Computed values

[HSE06+D3] Ga6TeSe4S4 (Pmmn): unit cell volume = 715.8 Å³, number of formula units Z = 2